According to HSE, Nb1 Ni6 Si1 (P-6m2) has a computed VBM–CBM gap of 0.0 eV.
At the DFT-LDA level, Cd2ZnF6 (P-3m1) shows a computed VBM–CBM gap of 2.2 eV.
At the HSE level, As4 Ga4 In1 P1 (R3m) (at 6 GPa) shows a computed VBM–CBM gap of 1.3 eV.
According to HSE, BaZnO2 (barium zincate) (Cmcm) has a computed VBM–CBM gap of 3.9 eV.
At the HSE level, PbS2 (lead(IV) sulfide) (Pa-3) shows a computed VBM–CBM gap of 1.4 eV.
According to r²SCAN, Cu1 Na1 O4 Pb1 (Imma) has a computed VBM–CBM gap of 0.3 eV.
At the HSE level, CaY2S4 (Pnma) shows a computed VBM–CBM gap of 2.7 eV.
According to HSE, S2 Sc1 (Pnma) has a computed VBM–CBM gap of 2.4 eV.
According to r²SCAN, WNi3Pt4 (I4/mmm) has a computed VBM–CBM gap of 0.0 eV.
At the HLE17 level, Al3 Rh1 (P63/mmc) shows a computed VBM–CBM gap of 0.0 eV.
At the HSE level, Cd4 F4 H6 Mg1 O8 Pb1 (Pm) shows a computed VBM–CBM gap of 2.3 eV.
At the HSE06+D3 level, S23 Sn9 W4 (P3) shows a computed VBM–CBM gap of 0.8 eV.
According to HSE, Mn1 Te2 Tl2 (Ibam) has a computed VBM–CBM gap of 1.6 eV.
According to HSE, C28H24Cd2N6O12 (P-1) has a computed VBM–CBM gap of 3.7 eV.
According to r²SCAN, VNb2C2 (Immm) has a computed VBM–CBM gap of 0.0 eV.
At the HSE level, Ag2 Co1 Se4 Sn1 (I-4) (remark: not the ground state; doubtful) shows a computed VBM–CBM gap of 0.8 eV.
According to HSE, Mg1 Nb1 Ti2 (P4/mmm) has a computed VBM–CBM gap of 0.0 eV.
At the HSE level, Ba8 N1 S3 Se3 (R-3m) shows a computed VBM–CBM gap of 0.2 eV.
According to HSE, Ag1 As1 K1 Rb1 (P21/m) has a computed VBM–CBM gap of 1.8 eV.
At the r²SCAN level, Al4 La1 Mo1 (Pmma) (using the LaFeAl4 cell parameters) shows a computed VBM–CBM gap of 0.0 eV.
At the r2SCAN+rVV10 level, As4 La8 P1 Se3 (R-3m) shows a computed VBM–CBM gap of 0.0 eV.
At the GGA-PBEsol level, InGaAsSb (Cc) shows a computed VBM–CBM gap of 0.0 eV.
According to HSE, Ca1 Mo2 O9 P2 (Pnma) has a computed VBM–CBM gap of 2.9 eV.
At the HSE level, Li4Mg2PbSn (P-4m2) shows a computed VBM–CBM gap of 0.0 eV.
At the r²SCAN level, InGaAl2O6 (C2/c) shows a computed VBM–CBM gap of 2.5 eV.
At the HSE level, S5 Se1 Sn3 Ta1 Te2 (Pm) shows a computed VBM–CBM gap of 0.0 eV.
According to GGA-PBEsol, Al1 C4 Ta3 (C2/m) (using the ZrTa3C4 cell parameters) has a computed VBM–CBM gap of 0.0 eV.
At the HSE level, Au1 In1 Mg2 Se4 (I-42m) shows a computed VBM–CBM gap of 1.6 eV.
According to HSE, Cr3 La2 O12 (Fddd) has a computed VBM–CBM gap of 3.6 eV.
At the HSE level, As3 Bi1 O6 (P-1) shows a computed VBM–CBM gap of 3.7 eV.
According to r2SCAN+rVV10, Ba3 In1 N1 (P-1) has a computed VBM–CBM gap of 0.0 eV.
According to BEEF-vdW, Cd3 Mg3 Sn2 Zn4 (I4/mmm) has a computed VBM–CBM gap of 0.0 eV.